DFT results

Crystal & Space group & Functional & ΔH$_{mix}$ relative to MgHgZn$_2$Te$_4$ (Cm) and MgHgCd$_2$Te$_4$ (Cm) [meV per atom] \\
\hline
MgHgZnCdTe4 & Cm & AM05 & 5.089 \\